First-principles data

At the PBEsol level, Ba5Pt2Sn in I4/mcm shows a cell volume of 1121 Å³ and a number of formula units Z of 4.

At the PET-MAD-S 1.6 (machine-learned potential) level, Cs2PtI3F3 in Fmm2 shows a cell volume (Z = 4) of 1219 Å³.

At the r2SCAN+rVV10 level, KMnHTe in Cmcm shows a cell volume of 406.1 Å³ and a number of atoms in the cell of 16.

According to r2SCANh, Sr₅Ag₆Hg(AsO₄)₆ in P1̄ has a cell volume (42 atoms) of 625.4 Å³.

At the HISS level, Cd3Hg3Se5Te in P3m1 shows a cell volume (Z = 1) of 355.0 Å³ and a volume per atom of 29.59 Å³.

According to r²SCAN, Al₂IrO₅ in Cmcm has a cell volume (Z = 4) of 338.6 Å³.

According to SevenNet-l3i5 (machine-learned potential), Sn2ZrTiO6 in P4mm has a cell volume (10 atoms) of 144.3 Å³.

According to PBE, RbAuTe in P63/mmc has a cell volume (Z = 2) of 211.5 Å³ and a volume per atom of 35.25 Å³.

At the PBEsol level, La₂AuAgAl₆ in P4mm shows a cell volume of 206.0 Å³ and a number of atoms in the cell of 10.

At the PBEsol level, Cd₅Se₂Te₃ in R3m shows a cell volume (hexagonal axes) of 950.0 Å³, a number of formula units Z of 3 and a volume per atom of 31.67 Å³.

According to PBEsol, LuRu in Pm3̄m has a cell volume (2 atoms) of 35.59 Å³ and a volume per atom of 17.79 Å³.

According to PBEsol, Hf₂TiGa₂ in P4/mbm has a cell volume (Z = 2) of 179.1 Å³.

According to r²SCAN, YbPtSb in F-43m has a cell volume (12 atoms) of 283.8 Å³.

At the OFR2 level, Au₂CdGeTe₄ in I4̄2m shows a cell volume of 494.7 Å³ and a number of formula units Z of 2.

At the r2SCAN+rVV10 level, NH4BeCl3 in P1 shows a cell volume of 489.2 Å³ and a number of atoms in the cell of 36.

According to HSE06, CdZn5S5Se in P3m1 has a cell volume (Z = 1) of 256.6 Å³.

According to MACE-MPA-0 (machine-learned potential), Sr₂Bi₂O₄BrCl in Pm has a cell volume (10 atoms) of 231.8 Å³.

According to r2SCAN+rVV10, Na2CdSn in P63/mmc has a cell volume (8 atoms) of 213.6 Å³ and a volume per atom of 26.70 Å³.

At the PET-MAD-S 1.6 (machine-learned potential) level, Cd₂SeTe in P4/nmm shows a cell volume of 206.1 Å³ and a number of atoms in the cell of 8.

At the HSE06 level, NaSrSnRuO₆ in P2₁ shows a cell volume of 241.0 Å³ and a number of atoms in the cell of 20.

According to LDA, PbS in P6₃/mmc has a cell volume (Z = 2) of 101.5 Å³ and a volume per atom of 25.37 Å³.

At the SevenNet-0 (machine-learned potential) level, In₆P₄SbAs in C222 shows a cell volume of 683.4 Å³ and a number of formula units Z of 2.

At the PBEsol level, FeRhPt in I4mm (remark: not the ground state) shows a cell volume (Z = 2) of 79.92 Å³ and a volume per atom of 13.32 Å³.

At the PBEsol level, Cu₂CdI₄ in I4̄2m shows a cell volume (Z = 2) of 441.6 Å³.